a barium/cadmium telluride (001) Schottky contact was studied in DFT (r2SCAN), where its interface energy per unit area equals -3.79 J/m2.
a hafnium disilicide/silicon(001) Schottky contact, with interfacial Ge was studied in DFT (r2SCAN), where its interface energy per unit area equals 1.07 J/m2.
Within DFT (r2SCAN), a Hf2Ni/gallium phosphide (001) Schottky contact is found to have an interface energy per unit area of -0.39 J/m2.
Within DFT (r2SCAN), a Hf2Au/germanium(110) Schottky contact is found to have an interface energy per unit area of 0.38 J/m2.
Cd on CdZnTe2(110) was studied in DFT (r2SCAN), where its interface energy per unit area equals 0.487 J/m2.
a tantalum disilicide/indium phosphide (110) Schottky contact was studied in DFT (r2SCAN), where its interface energy per unit area equals 1.62 J/m2.
Within DFT (r2SCAN), a Be5Au/diamond(110) Schottky contact is found to have an interface energy per unit area of 3.59 J/m2.
Within DFT (r2SCAN), a hafnium/cadmium telluride (001) Schottky contact is found to have an interface energy per unit area of 0.13 J/m2.
a Re2P/aluminum nitride (0001) Schottky contact was studied in DFT (r2SCAN), where its interface energy per unit area equals 1.85 J/m2.
a Zr2Ni/c-BN(001) Schottky contact was studied in DFT (r2SCAN), where its interface energy per unit area equals 2.74 J/m2.
MoAl5 on α-Ga2O3(0001) was studied in DFT (r2SCAN), where its interface energy per unit area equals -3.74 J/m2.
a nickel disilicide/silicon(001) Schottky contact was studied in DFT (r2SCAN), where its interface energy per unit area equals 0.497 J/m2.
Within DFT (r2SCAN), a palladium monosilicide/silicon(111) Schottky contact, with interfacial Y is found to have an interface energy per unit area of 0.35 J/m2.
a NbPd3/Cd2SeTe(001) Schottky contact was studied in DFT (r2SCAN), where its interface energy per unit area equals 0.59 J/m2.
Within DFT (r2SCAN), a ScPd3/c-BN(001) Schottky contact is found to have an interface energy per unit area of 3.64 J/m2.
Within DFT (r2SCAN), an Y5Sn3/gallium phosphide (001) Schottky contact is found to have an interface energy per unit area of -0.46 J/m2.
Within DFT (r2SCAN), a Hf2Au/silicon(001) Schottky contact is found to have an interface energy per unit area of 0.51 J/m2.
a Pt7Cu/aluminum nitride (000-1) Schottky contact was studied in DFT (r2SCAN), where its interface energy per unit area equals 1.55 J/m2.
a palladium monosilicide/silicon(111) Schottky contact was studied in DFT (r2SCAN), where its interface energy per unit area equals 1.00 J/m2.
Within DFT (r2SCAN), a La2Sb/Cd2SeTe(110) Schottky contact is found to have an interface energy per unit area of -1.73 J/m2.
Within DFT (r2SCAN), HfRh3 on AlAs(110) is found to have an interface energy per unit area of 0.52 J/m2.
Within DFT (r2SCAN), a rhodium germanide/InGaAs2(110) Schottky contact is found to have an interface energy per unit area of 0.86 J/m2.
Ag on AlN(0001) was studied in DFT (r2SCAN), where its interface energy per unit area equals 2.26 J/m2.
Within DFT (r2SCAN), an AuPb3/β-Ga2O3(001) Schottky contact is found to have an interface energy per unit area of 1.38 J/m2.